- Ruddlesden-Popper Al2La2O7Sr [I4/mmm], (101) face, terminated by half a plane of Sr over O, from the bulk band edges: DFT (r2SCAN) surface ionization potential (IP) 3.84 eV
- monoclinic Dy2NaNbO6 [P2_1/c]: r2SCAN+rVV10 calculated density 7.18 g/cc, decomposition energy (negative if stable) 39 meV per atom
- tetragonal InLa4 [I4/m]: DFT (r2SCAN) shear modulus 19.8 GPa, E 50.3 GPa, Poisson's ratio ν 0.27, calculated density 6.70 g/cc, modulus of hydrostatic compression 36.4 GPa, Ranganathan–Ostoja-Starzewski anisotropy index 0.22
- rhombohedral GeHf2Pt2Sn [R3m]: r2SCAN+rVV10 B0 162 GPa
- monoclinic As3Mg2PSi2 [C2], mobile holes (h⁺): r2SCAN with spin–orbit coupling Seebeck coefficient α for a doping density of 1e+18/cm³ at room temperature 395 μV K⁻¹, Seebeck coefficient α for a doping density of 1e+19/cm³ at room temperature 218 μV K⁻¹, Seebeck coefficient α for a doping density of 1e+20/cm³ at room temperature 129 μV K⁻¹, Seebeck coefficient α for a doping density of 1e+21/cm³ at room temperature 80 μV K⁻¹
- monoclinic BeEuGd2O5 [P2_1/c]: hybrid DFT (HSE06) calculated band gap Eg 2.68 eV
- tetragonal C2SiTa2W [I4mm]: MACE-MPA-0 (machine-learned potential) elastic stiffness constant C44 16.96 GPa, Voigt-Reuss-Hill Poisson ratio ν_VRH 0.397, longitudinal sound speed in the polycrystalline material 5.168 km/s, polycrystalline transverse sound velocity 2.140 km/s, Debye characteristic temperature from elastic data 303.9 K
- cubic BiNa2Tl [Fm-3m]: r2SCAN+rVV10 shear modulus 21 GPa, E 50 GPa
- monoclinic Ir3Si2 [C2/m]: hybrid DFT (HSE06) density of states within about 0.4 eV of the Fermi energy 0.167 states/eV per atom
- tetragonal AlZn4Zr5 [P4/mmm]: DFT (r2SCAN) (remark: metallic, and in good metals electrons carry most of the heat) ratio of bulk to shear moduli (K/G) 2.87, longitudinal wave velocity 4.99 km/s, transverse wave speed cT 2.43 km/s, Debye sound velocity vD 2.73 km/s, Debye temperature 308 K, minimal lattice thermal conductivity (k_min) 0.78 W m-1 K-1
- rhombohedral Bi3CaO6 [R-3], mobile holes (h⁺): r2SCAN with spin–orbit coupling (remark: The undoped crystal's own electrons and holes change the coefficient by 10 μV/K or more up to 10²¹ per cm³ at 300 K, up to 10²¹ at 600 K and up to 10²¹ at 900 K, and the second set's often at heavier doping and lower temperature too. Those values hang on the overlap, and on giving electrons and holes the same relaxation time. r2SCAN can close a real gap. HSE06 gives these bands no gap) peak relaxation-time-normalized power factor at room temperature 1.4 ×10¹⁰ W/(m K² s), peak relaxation-time-normalized power factor at 600 K 3.7 ×10¹⁰ W/(m K² s), peak relaxation-time-normalized power factor at 900 K 5.4 ×10¹⁰ W/(m K² s)
- tetragonal HfPt9Y2 [P4/mmm]: DFT (r2SCAN) shear modulus 86.7 GPa, E 228 GPa, Poisson's ratio ν 0.31, calculated density 17.4 g/cc, modulus of hydrostatic compression 203 GPa, Ranganathan–Ostoja-Starzewski anisotropy index 0.31